DFT results

| Formula | Symmetry | Case | Method | Change of the cell's net moment with one He atom added [μB] |
|---|---|---|---|---|
| monoclinic Ti3N4 | C2/m | He(i) | r²SCAN | 0.00 |